Calculated properties

Q: What does vdW-DF3-opt1 give for Ti5MoN6 (space group P-3m1)?
A: The unit cell volume (Z = 1) is 113.6 Å³.

Task: estimate the MACE-MPA-0 (machine-learned potential) result for TaWGe2Si2 (space group P4/mmm, No. 123).
Answer: unit cell volume 89.00 Å³ and number of formula units Z 1

Task: estimate the optB86b-vdW result for RuO2 (space group P42/mnm).
Answer: unit cell volume 62.82 Å³ and number of atoms in the cell 6

Q: What does PBEsol give for La2AlInSe4 (space group Pm)?
A: The unit cell volume is 198.0 Å³ and the number of formula units Z is 1.

Task: estimate the PET-MAD-S 1.6 (machine-learned potential) result for HgInS (space group P4/mmm, No. 123).
Answer: unit cell volume 82.95 Å³ and number of formula units Z 1

Task: estimate the HSE06+D3 result for SnPb2ClF5 (space group P4mm, No. 99).
Answer: unit cell volume (9 atoms) 154.4 Å³

Task: estimate the PBE+D3(BJ) result for ZrS2 (space group I41/amd, No. 141).
Answer: unit cell volume 273.6 Å³, number of atoms in the cell 12 and volume per atom 22.80 Å³

Task: estimate the r2SCAN+D3(BJ) result for C2H6Se6 (space group P21/c, No. 14).
Answer: unit cell volume (28 atoms) 521.6 Å³

Task: estimate the PBEsol result for SrRuO3 (space group P63mc).
Answer: unit cell volume 133.5 Å³ and number of atoms in the cell 10

Task: estimate the r2SCAN+D3(BJ)-ATM+SOC result for Rb4AuI2Cl (space group P2/m).
Answer: unit cell volume (Z = 1) 347.8 Å³ and volume per atom 43.48 Å³

Q: What does mBEEF give for Ni2Re (space group Cmcm, No. 63)?
A: The unit cell volume (12 atoms) is 137.7 Å³.

Q: What does rVV10 give for C16Co2F24Se8 (space group P-1, No. 2)?
A: The unit cell volume (Z = 1) is 742.2 Å³.

Q: What does r2SCAN give for Li3Ta2NbO9 (space group Cmmm)?
A: The unit cell volume (30 atoms) is 364.9 Å³ and the volume per atom is 12.16 Å³.

Q: What does PET-OMat-S (machine-learned potential) give for AlIn3N2AsP (space group P1, No. 1)?
A: The unit cell volume (Z = 2) is 354.0 Å³.

Task: estimate the r2SCAN+D3(BJ)-ATM result for Hg8S6TeSe (space group Pm).
Answer: unit cell volume (16 atoms) 435.2 Å³

Task: estimate the r2SCAN result for CsHS (space group I4/m).
Answer: unit cell volume (Z = 8) 631.8 Å³